DFT results

| Crystal | Space group | Case | measured | Functional | Remark | Result |
|---|---|---|---|---|---|---|
| Mg₅(BO₃)₃F | Pnma | Al-for-Mg substitution (Al_Mg), Wyckoff site 4c, atomic coordinates 0.08, 0.25, 0.0 | - | HSE06 | - | (1+/1-) level relative to the valence band maximum 6.32 eV; (1+/1-) level's depth below the conduction band minimum 0.95 eV |
| YRhAl | Pnma | - | - | r2SCAN | - | magnitude of C_Q(Al) 4.68 MHz; highest zero-field quadrupole resonance frequency of the Al nuclei 1.39 MHz |
| PON (phosphoryl nitride) | I4̄3m | - | - | r2SCAN | - | volume per atom 18.3 A^3/atom |
| Pt₂Pd₅ | C2/m | - | - | PBEsol | - | DOS near E_F (about ±0.2 eV) 1.944 states/eV per atom |
| LuBi(BO₃)₂ | R3̄ | - | - | r2SCAN | - | EFG tensor eigenvalue V_zz for Lu -10.2 ×10²¹ V/m²; asymmetry parameter of the electric field gradient at Lu 0.00; magnitude of C_Q(Lu) 857 MHz; highest zero-field quadrupole resonance frequency of the Lu nuclei 184 MHz; EFG tensor eigenvalue V_zz for Bi -7.17 ×10²¹ V/m²; asymmetry parameter of the electric field gradient at Bi 0.00 |
| Lu5Os2O12 | C2/m | - | - | HSE06 | - | largest magnitude of the magnetisation integrated over one Os-centred atomic sphere 0.75 μB; largest magnitude of the magnetisation integrated over one O-centred atomic sphere 0.12 μB |
| BaNiPdGa | R3m | - | - | r2SCAN | - | N_5d(E_F) of Ba in states/(eV·Ba atom) 0.41; N_3d(E_F) of Ni in states/(eV·Ni atom) 0.57; N_4d(E_F) of Pd in states/(eV·Pd atom) 0.22; N_4s(E_F) of Ga in states/(eV·Ga atom) 0.043; N_4p(E_F) of Ga in states/(eV·Ga atom) 0.53 |
| MgLuPd₄In₂ | R3̄m | uniaxial strain ∥ [0001]: +1.5% | - | r2SCAN | - | unit-cell parameter a 4.628 Å; c-axis lattice parameter 22.95 Å; density 10.00 g/cc; average nearest-neighbor distance ⟨d_NN⟩ 2.805 Å; shortest bond length from Pd to its first coordination sphere 2.792 Å; longest Pd–neighbour distance in the first coordination sphere 3.377 Å |
| La₂Pd₄AlSi₃ | P4̄m2 | - | - | r2SCAN | - | closest Pd–Si contact distance 2.48 Å; closest Pd–Al contact distance 2.52 Å; closest La–Pd contact distance 3.26 Å |
| MgZr₂Pt₉ | P4/mmm | (110) in-plane biaxial strain of +1% | - | HSE06 | - | theoretical electronic band gap 0.00 eV |
| Rb₃NbSeTe₃ | R3m | - | - | PBEsol | - | lowest q = 0 optical phonon frequency ν_opt (minus sign if imaginary) 36.38 1/cm |
| CsHg₂F₈ | Immm | - | - | r2SCAN | - | magnitude of m_s(Hg) with SOC 0.15 μB |
| RbPt2O3 | R-3m | - | - | r2SCAN | - | effective hole mass parallel to the ab plane 1.3 m₀; hole effective mass along c 44 m₀ |
| Nb₂Rh₄Zn₃ | C2/m | - | - | r2SCAN | - | real part of the dielectric constant at a wavelength of 633 nm 6.0; optical dielectric constant (imaginary part, 633 nm) 29 |
| Bi₂OSe₂ | P4/nmm | - | - | r2SCAN+rVV10 | - | volume per atom 23.9 A^3/atom |
| Ag₂CdPbSe₂Te₂ | Fmm2 | - | - | PBEsol+D3(BJ) | doubtful: it includes the strain energy of another functional's geometry | enthalpy of formation -0.01 eV atom⁻¹ |
| CaBiS₂F(112) slab | P4/nmm | top layer CaS, then Bi, from the bulk band edges | - | HSE06 | - | surface electron affinity χ 3.74 eV |
| KHg(HF₂)F₄ | P1̄ | - | - | r2SCAN | - | EFG tensor eigenvalue V_zz for K -1.49 ×10²¹ V/m²; asymmetry parameter of the electric field gradient at K 0.83; magnitude of C_Q(K) 2.17 MHz; highest zero-field quadrupole resonance frequency of the K nuclei 1.20 MHz; asymmetry parameter of the electric field gradient at H 0.20 |
| Sc₃AsTe₂ | C2/m | - | - | r2SCAN | - | DOS at E_F 0.58 per eV per atom |
| Mg12In6Al | R-3 | - | - | r2SCAN | - | incompressibility 40 GPa |
| Ta₄Pt | R3̄m | - | - | LDA | - | DOS near E_F (about ±0.2 eV) 1.013 states/eV per atom |
| B11 ZrAg | P4/nmm | - | a = 3.47 Å (TiCu type (B11)) | rVV10 | - | unit-cell parameter a 3.514 Å; c-axis lattice parameter 6.679 Å |
| RhGaO4 | I41md | - | - | PBEsol+DMFT | - | largest long-lived d-shell local moment in the paramagnetic state 0.311 μB; maximum instantaneous local moment of a d shell 1.489 μB; effective mass enhancement 1.205 |
| ordered Mg₀.₄Hg₀.₂Zn₀.₄Se | I4̄m2 | - | - | r2SCAN and r2SCAN+rVV10 | - | highest polar LO phonon frequency 349 1/cm |
| SrLaGaGe | Amm2 | - | - | r2SCAN | - | Im ε_inter at ħω = 0.5 eV 16; Im ε_inter at ħω = 0.75 eV 23; Im ε_inter at ħω = 1 eV 17; Im ε_inter at ħω = 1.25 eV 17; Im ε_inter at ħω = 1.5 eV 17; Im ε_inter at ħω = 2 eV 15 |
| ordered VW₂.₅Mo₀.₅ | Pbam | - | - | r2SCAN | - | N_3d(E_F) of V in states/(eV·V atom) 0.42; N_5d(E_F) of W in states/(eV·W atom) 0.25; N_4d(E_F) of Mo in states/(eV·Mo atom) 0.29 |
| ZnGeAsP | I2₁2₁2₁ | - | - | r2SCAN | signs depend on the cell's orientation | piezoelectric constant d14 -1.1 pC/N; piezoelectric constant d25 -1.3 pC/N; piezoelectric constant d36 -2.1 pC/N |
| Hg₂Nb₂O₇ | Fd3̄m | - | - | r2SCAN+rVV10 | - | enthalpy of formation -2.05 eV atom⁻¹ |
| bcc aluminium | - | - | - | r2SCAN | - | Im ε_inter at ħω = 3 eV 2.8; Im ε_inter at ħω = 5 eV 0.55 |
| Ir₃Si₂ | P6̄m2 | - | - | r2SCAN | - | enthalpy of formation -0.18 eV atom⁻¹ |
| In2Zr6P3S6 | C2/m | - | - | r2SCAN | - | density 4.61 g/cc; ΔE vs. competing phases 17 meV/atom; cohesive energy 5.41 eV atom⁻¹; electronic density of states at the Fermi level N(E_F) 0.30 per eV per atom |
| AsTeSe | C2/m | - | - | r2SCAN+rVV10 | - | EFG tensor eigenvalue V_zz for As -8.95 ×10²¹ V/m²; asymmetry parameter of the electric field gradient at As 0.22; magnitude of C_Q(As) 67.3 MHz; highest zero-field quadrupole resonance frequency of the As nuclei 33.9 MHz; EFG tensor eigenvalue V_zz for Te 47.1 ×10²¹ V/m²; asymmetry parameter of the electric field gradient at Te 0.11 |